Calculated properties

We ran r2SCAN+U on Ag2Mn3(P2O7)2 (P-1) and found that its me* (DOS) is 0.97 mₑ, its conduction band effective density of states Nc at 300 K is 2.4e+19 cm⁻³, its energy separation to the next conduction band of the same spin is 1.11 eV, its mh* (DOS) is 12 mₑ, its effective valence band density of states (300 K) is 1.1e+21 cm⁻³ and its splitting between the top valence band and the next same-spin band is 0.00 eV.
We ran r2SCAN+rVV10 on Cl₈H₂PdTl (P-1) and found that its me* (DOS) is 9.6 mₑ, its conduction band effective density of states Nc at 300 K is 7.5e+20 cm⁻³, its energy separation to the next conduction band of the same spin is 0.00 eV, its mh* (DOS) is 17 mₑ, its effective valence band density of states (300 K) is 1.8e+21 cm⁻³ and its splitting between the top valence band and the next same-spin band is 0.49 eV.
When Cs₂H₅Na₃ (C2/m) is calculated with r2SCAN meta-GGA, the me* (DOS) is 0.92 mₑ, the conduction band effective density of states Nc at 300 K is 2.2e+19 cm⁻³, the spacing of the two lowest CBs is 0.40 eV, the effective mass of holes is 4.1 mₑ, the mh* (DOS) is 5.5 mₑ and the effective valence band density of states (300 K) is 3.2e+20 cm⁻³.
When Cs3(SeO4)F (I4/mcm) is calculated with r2SCAN meta-GGA, the me* (DOS) is 0.55 mₑ, the conduction band effective density of states Nc at 300 K is 1e+19 cm⁻³, the spacing of the two lowest CBs is 0.65 eV, the effective mass of holes is 7.8 mₑ, the mh* (DOS) is 17 mₑ and the effective valence band density of states (300 K) is 1.8e+21 cm⁻³.
We ran r2SCAN meta-GGA on Au₂F₇Na (C2/c) and found that its me* (DOS) is 5.3 mₑ, its conduction band effective density of states Nc at 300 K is 3.1e+20 cm⁻³, its spacing of the two lowest CBs is 0.04 eV, its effective mass of holes is 25 mₑ, its mh* (DOS) is 26 mₑ and its effective valence band density of states (300 K) is 3.4e+21 cm⁻³.
When K3Li2VF8 (P-3m1) is calculated with r2SCAN+U, the me* (DOS) is 10 mₑ, the conduction band effective density of states Nc at 300 K is 8.1e+20 cm⁻³, the energy separation to the next conduction band of the same spin is 2.31 eV, the absolute energy difference between the majority- and minority-spin conduction band edges is 1.25 eV, the effective mass of holes is 23 mₑ and the mh* (DOS) is 16 mₑ.
We ran r2SCAN+rVV10 on Cl₆InK₃ (P2₁/c) and found that its me* (DOS) is 0.80 mₑ, its conduction band effective density of states Nc at 300 K is 1.8e+19 cm⁻³, its spacing of the two lowest CBs is 0.37 eV, its effective mass of holes is 3.9 mₑ, its mh* (DOS) is 3.5 mₑ and its effective valence band density of states (300 K) is 1.6e+20 cm⁻³.
When B₅H₂LiO₉ (P2₁/c) is calculated with r2SCAN meta-GGA, the me* (DOS) is 0.62 mₑ, the conduction band effective density of states Nc at 300 K is 1.2e+19 cm⁻³, the spacing of the two lowest CBs is 0.55 eV, the effective mass of holes is 15 mₑ, the mh* (DOS) is 17 mₑ and the effective valence band density of states (300 K) is 1.8e+21 cm⁻³.